First-principles data

DFT (r2SCAN) predicts that ScIn(PO4)2 in I-4m2 (at 600 K) has a κ$_{lat}$ (a axis) of 4.5 W/m-K, a lattice thermal conductivity along the b axis of 4.5 W/m-K and a lattice thermal conductivity κ$_l$ in the c direction of 5.8 W/m-K.
r2SCAN+U predicts that Zn$_2$Fe$_3$RhO$_8$ in R$\bar{3}$m (T = 300 K) has a κ$_{lat}$ (a axis) of 21 W/m-K, a lattice thermal conductivity along the b axis of 21 W/m-K and a lattice thermal conductivity κ$_l$ in the c direction of 22 W/m-K.
r2SCAN+rVV10 predicts that AuAsSe in Cm (at 300 K) (remark: metallic, and in good metals electrons carry most of the heat; the lattice part leaves out scattering by electrons, so may be too high) has a lattice thermal conductivity of 10 W/m-K, a lattice contribution to thermal conductivity in the isotopically pure limit of 11 W/m-K, a κ$_L$ at 100 nm grain size of 6.4 W/m-K, a lattice thermal diffusivity (D$_{lat}$) of 5.9 mm²/s, an isochoric heat capacity per unit volume of 1.77 MJ/(m³ K) and a heat-capacity-weighted anharmonic linewidth-to-frequency ratio in percent of 0.75.
r2SCAN+U gives Ni$_2$PdF$_6$ in P$\bar{3}$1m (T = 300 K) a κ$_{lat}$ (a axis) of 10 W/m-K, a lattice thermal conductivity along the b axis of 10 W/m-K and a lattice thermal conductivity κ$_l$ in the c direction of 8.6 W/m-K.